Computed values

When tetragonal BeHgTe2 [I-42d, #122] is calculated with r2SCAN+rVV10, the unit cell volume (Z = 4) is 443.0 Å³.

We ran SevenNet-0 (machine-learned potential) on trigonal Ga3Sc2YN6 [P3m1, #156] and found that its unit cell volume is 134.2 Å³ and its number of atoms in the cell is 12.

We ran HSE06 on FeMoF6 [P2/c] and found that its unit cell volume is 605.4 Å³ and its number of atoms in the cell is 32.

When ThMn12-type Fe12Y [I4/mmm, #139] is calculated with r2SCAN, the unit cell volume (26 atoms) is 342.9 Å³ and the volume per atom is 13.19 Å³.

We ran PBEsol on monoclinic SnGeTe2 [Cm, #8] and found that its unit cell volume is 226.6 Å³ and its number of formula units Z is 2.

We ran r2SCAN on cubic RhGe [F-43m, #216] and found that its unit cell volume is 161.8 Å³ and its number of atoms in the cell is 8.

When orthorhombic HfSe2 [Pnma, #62] is calculated with optPBE-vdW, the unit cell volume is 255.7 Å³ and the number of atoms in the cell is 12.

When Nb6RuAu [Pm-3] is calculated with HSE03, the unit cell volume is 137.2 Å³ and the number of atoms in the cell is 8.

We ran vdW-DF-cx on orthorhombic SnCa2S4 [Pbam, #55] and found that its unit cell volume is 312.9 Å³ and its number of atoms in the cell is 14.

We ran PET-OMAD-S (machine-learned potential) on monoclinic Ta2ScLuO8 [P2, #3] and found that its unit cell volume (Z = 1) is 143.8 Å³.

When tetragonal Al8Mo [I4/mmm, #139] is calculated with PET-OMat-S (machine-learned potential), the unit cell volume (Z = 2) is 287.6 Å³.

We ran HSE12s on monoclinic AgMo3 [P2/m, #10] and found that its unit cell volume (4 atoms) is 63.44 Å³ and its volume per atom is 15.86 Å³.